DFT results

r2SCAN+rVV10 and r2SCAN run on BaGeSe2 in Pmc21 finished: phonon frequency ω of the mode with the highest Raman intensity = 97 cm^-1, percentage share of the strongest Raman line in the spectrum's area = 65, scattering efficiency per unit path length and solid angle of the strongest Raman peak = 18000 ×10⁻⁹ per cm per sr, sum of the scattering efficiencies of all Raman lines = 29000 ×10⁻⁹ per cm per sr, average electronic permittivity ε_el = 8.36